{"formula": "Ga1 In3 Sb4", "sg": "P-4m2, #115", "xc": "DFT-LDA", "volume [Å³ per atom]": 32.2}
{"formula": "Au1 Sc1 Te2", "sg": "R3m, #160", "xc": "HSE06 hybrid DFT", "volume [Å³ per atom]": 28.9}
{"formula": "Au2 Ga3 Y3", "sg": "Cmcm, #63", "xc": "r2SCAN meta-GGA", "volume [Å³ per atom]": 21.4}
{"formula": "CoAu4Cu3", "sg": "Pmmm", "xc": "GGA-PBEsol", "volume [Å³ per atom]": 14.1}
{"formula": "Ge1 In2 P4 Sn1", "sg": "Fmm2, #42", "case": "+3% biaxial strain in the (001) plane", "xc": "GGA-PBEsol", "volume [Å³ per atom]": 23.4}
{"formula": "CsNa3Pb4Cl12", "sg": "Im-3", "xc": "r2SCAN+rVV10", "volume [Å³ per atom]": 30.3}
{"formula": "Fe1 Ge1 Ir1 Rh1", "sg": "F-43m, #216", "xc": "GGA-PBEsol", "volume [Å³ per atom]": 13.4}
{"formula": "Cd3 Hg1 S4", "sg": "Pmm2, #25", "xc": "HSE06 hybrid DFT", "volume [Å³ per atom]": 25.7}